DFT results

r2SCAN+SOC run on LaTaO4 in Pbca finished: volume of the conventional unit cell (Z = 8) = 664.5 Å³
DFT-PBEsol run on Ti3ZnN in Pm-3m, no. 221 finished: conventional cell volume (Z = 1) = 66.90 Å³, volume per atom = 13.38 Å³
MACE-MPA-0 (machine-learned potential) run on ordered Sn0.5Ge1.5SiN4 in Pm, no. 6 finished: unit cell volume (14 atoms) = 177.5 Å³
DFT (r2SCAN) run on Y2Pd3Al9 in C2/c, no. 15 finished: unit cell volume (56 atoms) = 950.3 Å³
DFT-PBE run on GaAl2SbAs2 in F222, no. 22 finished: cell volume V (24 atoms) = 618.5 Å³, volume per atom = 25.77 Å³
MACE-MPA-0 (machine-learned potential) run on RbGaGeCl6 in P312, no. 149 finished: cell volume = 293.5 Å³, number of atoms in the cell = 9
TPSS run on ordered Ti0.5Zr0.5O2 in P-4m2, no. 115 finished: unit cell volume (6 atoms) = 63.74 Å³
r2SCAN+rVV10 run on CaSc2SiSe6 in P-1, no. 2 finished: conventional cell volume (20 atoms) = 527.8 Å³
r2SCAN+U run on La2NiGeO6 in R-3, no. 148 finished: volume of the unit cell (hexagonal axes, Z = 3) = 352.8 Å³
DFT (r2SCAN) run on Gd2CH2 in P-3m1, no. 164 finished: cell volume = 72.85 Å³, number of atoms in the cell = 5
DFT (r2SCAN) run on Sn2B2O7 in C2/m, no. 12 finished: unit-cell volume = 215.6 Å³, number of atoms in the cell = 22
SevenNet-0 (machine-learned potential) run on baddeleyite-type titanium dioxide in P21/c, no. 14 finished: cell volume V (12 atoms) = 119.1 Å³
DFT-PBE run on gamma-cesium lead iodide finished: volume of the conventional unit cell (Z = 4) = 1006 Å³
DFT (r2SCAN) run on La3Ni2Ru in P4/mmm finished: unit cell volume (6 atoms) = 132.8 Å³
DFT (r2SCAN) run on KLiMoO4 in P63 finished: conventional cell volume (14 atoms) = 241.1 Å³, volume per atom = 17.22 Å³
rMS-RPBEl run on Sc2GaC in R3m, no. 160 finished: conventional cell volume (hexagonal axes, 12 atoms) = 210.8 Å³
DFT-PBE run on GaBSb2 in R3m finished: volume of the unit cell (hexagonal axes) = 287.3 Å³, number of atoms in the cell = 12
PET-OMat-S (machine-learned potential) run on Hg3SSeTe in Imm2 finished: unit-cell volume = 377.3 Å³, number of atoms in the cell = 12
vdW-DF-cx run on RaAg2Cl6 in Immm, no. 71 finished: volume of the conventional unit cell = 476.5 Å³, number of formula units Z = 2
DFT (r2SCAN) run on SrCuO in P-6m2, no. 187 finished: cell volume = 171.6 Å³, number of formula units Z = 3
r2SCAN+rVV10 run on CsAg2I3 in Cmcm, no. 63 finished: conventional cell volume = 936.2 Å³, number of atoms in the cell = 24
SevenNet-l3i5 (machine-learned potential) run on Ag8Li in P-3m1, no. 164 finished: unit cell volume (Z = 1) = 160.3 Å³
DFT-PBEsol run on Ti4NbN4 in I4/m, no. 87 finished: unit cell volume = 188.2 Å³, number of formula units Z = 2
r2SCAN+D4 run on La6C2As5H6 in R-3m, no. 166 finished: unit cell volume (hexagonal axes, 57 atoms) = 1164 Å³, volume per atom = 20.42 Å³